{"formula": "Na4CoO3", "sg": "Cc", "xc": "DFT (PBE)", "volume of the conventional unit cell [Å³]": 480.6, "number of atoms in the cell": 32, "volume per atom [Å³]": 15.02}
{"formula": "CdHfO3", "sg": "Pnma", "xc": "r2SCAN meta-GGA", "unit cell volume [Å³]": 248.8, "number of formula units Z": 4}
{"formula": "Y₂Fe₁₅Ga₂", "sg": "No. 166", "xc": "DFT (PBE)", "unit cell volume (hexagonal axes, Z = 3) [Å³]": 760.4}
{"formula": "NiIr3", "sg": "Pm-3m", "xc": "HSE06 hybrid DFT", "remark": "doubtful", "cell volume (Z = 1) [Å³]": 53.96}
{"formula": "Cs₃IO(IO₃)₂", "sg": "No. 1", "xc": "r2SCAN+rVV10", "volume of the conventional unit cell [Å³]": 293.9, "number of formula units Z": 1, "volume per atom [Å³]": 22.61}
{"formula": "Sc₂NbO₅", "sg": "No. 2", "xc": "r2SCAN meta-GGA", "volume of the conventional unit cell [Å³]": 189.8, "number of formula units Z": 2, "volume per atom [Å³]": 11.86}
{"formula": "ZnSnBi2", "sg": "I-42d", "xc": "HSE06 hybrid DFT", "unit-cell volume [Å³]": 557.0, "number of formula units Z": 4, "volume per atom [Å³]": 34.81}
{"formula": "In₅GaAl₂P₆Sb₂", "sg": "No. 42", "xc": "DFT (PBEsol)", "cell volume V [Å³]": 1622, "number of formula units Z": 4, "volume per atom [Å³]": 25.34}
{"formula": "YNpGe₂O₈", "sg": "No. 119", "xc": "r2SCAN meta-GGA", "unit-cell volume [Å³]": 311.0, "number of atoms in the cell": 24}
{"formula": "Rb₂KAg₉Au₆", "sg": "No. 191", "xc": "r2SCAN meta-GGA", "unit-cell volume [Å³]": 399.6, "number of formula units Z": 1}
{"formula": "Zr₂NiPdBi₂", "sg": "No. 25", "xc": "r2SCAN+D3(BJ)", "cell volume V [Å³]": 137.9, "number of formula units Z": 1}
{"formula": "Bi₂Si₃O₉", "sg": "No. 176", "xc": "DFT (PBEsol)", "conventional cell volume (28 atoms) [Å³]": 384.3}
{"formula": "CdHg3MgTe5", "sg": "R3m", "xc": "vdW-DF2", "cell volume V (hexagonal axes, 30 atoms) [Å³]": 1189}
{"formula": "RbZnCO₃F", "sg": "No. 187", "xc": "SevenNet-0 (machine-learned potential)", "cell volume (Z = 1) [Å³]": 96.58}
{"formula": "Mg₂TiGeO₆", "sg": "No. 146", "xc": "PET-OMat-S (machine-learned potential)", "unit cell volume (hexagonal axes) [Å³]": 310.0, "number of formula units Z": 3}
{"formula": "Cs2ReCl6", "sg": "Fm-3m", "xc": "DFT-LDA", "volume of the unit cell (Z = 4) [Å³]": 947.3}
{"formula": "YSi₂ (yttrium disilicide)", "sg": "No. 191", "xc": "DFT (PBEsol)", "conventional cell volume (Z = 1) [Å³]": 55.83}
{"formula": "BaCaS2", "sg": "P63/mmc", "xc": "MACE-MPA-0+D3(BJ) (machine-learned potential)", "unit cell volume (8 atoms) [Å³]": 217.9, "volume per atom [Å³]": 27.23}
{"formula": "Li₂BaSiSTe₂Se", "sg": "No. 8", "xc": "DFT (PBEsol)", "cell volume (16 atoms) [Å³]": 419.6, "volume per atom [Å³]": 26.22}
{"formula": "TiRh₅", "sg": "No. 65", "xc": "r2SCAN+SOC", "cell volume V (12 atoms) [Å³]": 166.8, "volume per atom [Å³]": 13.90}
{"formula": "NdCo₂GaSn", "sg": "No. 129", "xc": "DFT (PBE)", "cell volume [Å³]": 183.7, "number of atoms in the cell": 10, "volume per atom [Å³]": 18.37}
{"formula": "TiYAl₂O₆", "sg": "No. 155", "xc": "SevenNet-l3i5 (machine-learned potential)", "cell volume V (hexagonal axes) [Å³]": 298.3, "number of formula units Z": 3}
{"formula": "Th3Pt3Sb4", "sg": "R3m", "xc": "r2SCAN+rVV10", "cell volume V (hexagonal axes) [Å³]": 861.0, "number of atoms in the cell": 30}
{"formula": "K₂ZnSb", "sg": "No. 160", "xc": "r2SCAN meta-GGA", "unit cell volume (hexagonal axes) [Å³]": 507.2, "number of atoms in the cell": 12}